Compound  Space group  Functional  MLIP-predicted c-axis CTE at 300 K [×10⁻⁶ K⁻¹]
orthorhombic MnCrO₄  Cmmm, No. 65  PET-OMat, quasi-harmonic to first order, on a structure that the potential relaxed and DFT didn't  5.3
hexagonal Zr₅Sn₄  P6₃/mcm, No. 193  a learned potential, quasi-harmonic to first order, on a structure that the potential relaxed and DFT didn't  10.2
tetragonal YRu₂Si₂  I4/mmm, No. 139  a learned potential, quasi-harmonic to first order, on a structure that the potential relaxed and DFT didn't  10.2
orthorhombic Dy₃Pt₄Ga₄  Immm, No. 71  a learned potential, quasi-harmonic to first order, on a structure that the potential relaxed and DFT didn't  7.5
PdPt4Cd4  I4/mmm  a learned potential, quasi-harmonic to first order, on a structure that the potential relaxed and DFT didn't  11.4
cubic La₄Pb₃  I4̄3d, No. 220  a learned potential, quasi-harmonic to first order, on a structure that the potential relaxed and DFT didn't  11.0
hexagonal YCuAl  P6̄2m, No. 189  a learned potential, quasi-harmonic to first order, on a structure that the potential relaxed and DFT didn't  15.3
MgNi2RuB2  P6222  a learned potential, quasi-harmonic to first order, on a structure that the potential relaxed and DFT didn't  2.5
cubic Ca₂La₂Sb₃  I2₁3, No. 199  a learned potential, quasi-harmonic to first order, on a structure that the potential relaxed and DFT didn't  12.7
orthorhombic HfAuAl  Pnma, No. 62  a learned potential, quasi-harmonic to first order, on a structure that the potential relaxed and DFT didn't  9.5
Lu3Nb2C5  R-3m  a learned potential, quasi-harmonic to first order, on a structure that the potential relaxed and DFT didn't  7.6
La5Ru3Al2  I213  a learned potential, quasi-harmonic to first order, on a structure that the potential relaxed and DFT didn't  9.2